Simulation summary

| Compound | Space group | Method | Result |
|---|---|---|---|
| Th2OsTe | R-3m | PBE | cell volume V (hexagonal axes, Z = 3) 351.8 Å³ |
| AlFe8Ta3 | P3m1, No. 156 | PBE | cell volume V 153.8 Å³; number of formula units Z 1; volume per atom 12.82 Å³ |
| Rb4STe | R-3m, No. 166 | PBEsol | cell volume V (hexagonal axes) 783.6 Å³; number of formula units Z 3 |
| Si5C3 | P-43m, No. 215 | revPBE | cell volume V 102.6 Å³; number of formula units Z 1; volume per atom 12.83 Å³ |
| Ni2Co3RuTa2 | Cmmm, No. 65 | r2SCAN | cell volume V (Z = 2) 199.3 Å³ |
| BaB2ZrO6 | R-3, No. 148 | HSE06 | cell volume V (hexagonal axes) 395.6 Å³; number of atoms in the cell 30 |
| Pd2GeSi | P4mm | PET-MAD-S 1.6 (machine-learned potential) | cell volume V 60.52 Å³; number of formula units Z 1 |
| In6AsP2Sb3 | C2/m | PBEsol | cell volume V (Z = 2) 580.2 Å³ |
| W | - | SCAN | cell volume V (2 atoms) 31.16 Å³ |
| Pd6Ge2Si | P-6, No. 174 | HSE06 | cell volume V (9 atoms) 132.0 Å³; volume per atom 14.66 Å³ |
| SnCu2STe2 | Imm2, No. 44 | PBEsol | cell volume V (Z = 2) 299.9 Å³; volume per atom 24.99 Å³ |
| H4NBr phase IV | - | PBEsol | cell volume V (Z = 1) 62.06 Å³ |
| AlAg2F5 | Immm, No. 71 | PBEsol | cell volume V 204.4 Å³; number of atoms in the cell 16; volume per atom 12.77 Å³ |
| AgKSe | P63/mmc, No. 194 | HSE06 | cell volume V (6 atoms) 167.9 Å³ |
| ordered Sn0.25Si0.25Ge0.5 | Cm, No. 8 | PET-OMAD-S (machine-learned potential) | cell volume V (24 atoms) 590.5 Å³ |
| NbZrSb | I4/mmm, No. 139 | r2SCAN | cell volume V (Z = 4) 254.4 Å³ |